First-principles data

crystal, symmetry, method, DOS(E_F) [per eV per atom]
Ta3Mo8, C2/m, r²SCAN, 0.47
rhombohedral Au₆Zn, "R-3m, No. 166", r²SCAN, 0.28
V3GaCN, P-3m1, r²SCAN, 0.51
rhombohedral Ba₆PtAgAu₂, "R3, No. 146", r²SCAN, 0.64
tetragonal Ba₂Ag₃Al₄Ge, "P-4m2, No. 115", r²SCAN, 0.61
tetragonal Pd₇Bi₂SbAs₂, "I4/mmm, No. 139", r²SCAN, 0.45
orthorhombic CaInSnBi, "Pmmm, No. 47", r²SCAN+rVV10, 0.45
Sc8MgIr2, C2/m, r²SCAN, 0.85
cubic HfTcCoSn, "F-43m, No. 216", r²SCAN, 0.025
Sc8C3OS4, R-3m, r²SCAN, 0.24
Mg4NiGa, C2/c, r²SCAN, 0.36
tetragonal NbMn₃Rh₄, "P4/mmm, No. 123", r²SCAN, 0.25
Y5RhZn4, P4/mmm, r²SCAN, 0.76
monoclinic Cu₂Au₆Ge, "C2/m, No. 12", r²SCAN, 0.31
Nb₂CS MAX phase, -, r²SCAN, 0.44
monoclinic V₂CoPt₂, "C2/m, No. 12", r²SCAN, 0.68